Compound & Symmetry & Functional & Result \\
\hline
Rb2 Si1 Te3 & P$\bar{1}$ & r²SCAN+rVV10 & shortest Si–Te distance 2.46 Å; shortest Rb–Te distance 3.61 Å \\
Ag3 Br6 Cl2 Os1 & C2/m & r²SCAN+rVV10 & shortest Os–Br distance 2.47 Å; shortest Ag–Cl distance 2.49 Å \\
Ag1 Cl4 Ni1 & P2/m & r²SCAN+U+rVV10 & shortest Ni–Cl distance 2.39 Å; shortest Ag–Cl distance 2.49 Å \\
KCd13 & Fm-3c & r²SCAN & smallest cadmium–cadmium separation d$_{min}$ 2.87 Å; shortest K–Cd distance 4.01 Å \\
Sc8Sb & I4/mmm & r²SCAN & shortest Sc–Sb distance 3.15 Å; smallest scandium–scandium separation d$_{min}$ 3.17 Å \\
Ga2 I8 In1 Rb1 & P$\bar{3}$ & r²SCAN+rVV10 & shortest Ga–I distance 2.55 Å; shortest In–I distance 3.40 Å; shortest Rb–I distance 4.24 Å \\
FeP2O6 & C2/c & r²SCAN+U & shortest P–O distance 1.47 Å; shortest Fe–O distance 2.03 Å \\
Ga4 Sc2 Ti3 & P2$_1$/c & r²SCAN & smallest gallium–gallium separation d$_{min}$ 2.50 Å; shortest Ti–Ga distance 2.59 Å; shortest Sc–Ga distance 2.78 Å \\
Al1 F9 In2 & P321 & r²SCAN & shortest Al–F distance 1.81 Å; shortest In–F distance 2.06 Å \\
Ac2 Cr1 O6 & C2/c & r²SCAN & shortest Cr–O distance 1.64 Å; shortest Ac–O distance 2.47 Å \\
Ba2ScTcO6 & C2/m & r²SCAN & shortest Tc–O distance 1.91 Å; shortest Sc–O distance 1.98 Å; shortest Ba–O distance 2.87 Å \\
Mg2Ru5GeB2 & P4/mbm & r²SCAN & shortest Ru–B distance 2.17 Å; shortest Ru–Ge distance 2.55 Å; shortest Mg–B distance 2.61 Å \\
Pd2InGa & P63/mmc & r²SCAN & shortest Pd–Ga distance 2.55 Å; shortest Pd–In distance 2.81 Å \\
Cu2 Hg1 Se2 Sn1 Te2 & C2 & r²SCAN+rVV10 & shortest Cu–Se distance 2.40 Å; shortest Cu–Te distance 2.57 Å; shortest Sn–Se distance 2.60 Å; shortest Hg–Se distance 2.70 Å \\
Be5Te3Se2 & I-4m2 & r²SCAN & shortest Be–Se distance 2.29 Å; shortest Be–Te distance 2.42 Å \\
KPuSnF6 & P3 & r²SCAN+U & shortest Sn–F distance 2.23 Å; shortest Pu–F distance 2.40 Å; shortest K–F distance 2.53 Å \\